Calculated properties

## TiTaNiPt (P4mm, tetragonal)
r2SCAN results
E_form: -0.55 eV per atom

## HfNbCSn (P6_3mc, hexagonal)
HSE06 results
remark: doubtful: it includes the strain energy of another functional's geometry
E_form: -0.69 eV per atom

## MgLaCu2 (R-3m)
r2SCAN results
E_form: -0.15 eV per atom

## Sb2SeS2 (C2/m, monoclinic)
r²SCAN+rVV10 results
E_form: -0.25 eV per atom

## La2FeCoSi2 (P-4m2, tetragonal)
r2SCAN results
E_form: -0.55 eV per atom

## sodium metaborate (NaBO2) (R-3c, rhombohedral)
r2SCAN results
E_form: -2.34 eV per atom
measured: NaBO2 (trigonal, R-3c): formation enthalpy = -976 kJ/mol (298 K)

## Ag2AlSnS4 (I-4, tetragonal)
r2SCAN results
E_form: -0.54 eV per atom

## Mo5Pt3 (Cmmm)
HSE06 results
E_form: -0.19 eV per atom

## Hf2TeSe (Pmc2_1, orthorhombic)
optB86b-vdW results
remark: doubtful: it includes the strain energy of another functional's geometry
E_form: -0.85 eV per atom

## Cu2ZnSiTe2S2 (P1)
r²SCAN+rVV10 results
E_form: -0.40 eV per atom

## La8Sb3As3 (C2, monoclinic)
r²SCAN+rVV10 results
E_form: -1.43 eV per atom

## CrFeAl10 (P312)
r2SCAN results
E_form: -0.06 eV per atom

## KNaLiPS4 (I-4, tetragonal)
r2SCAN results
E_form: -1.12 eV per atom

## TaMnCu6 (P4/mmm, tetragonal)
rVV10 results
E_form: 0.19 eV per atom

## ZrMo2N (P4/nmm, tetragonal)
HSE06 results
E_form: -0.90 eV per atom

## LaCuGe3 (Cmmm, orthorhombic)
r2SCAN results
E_form: -0.48 eV per atom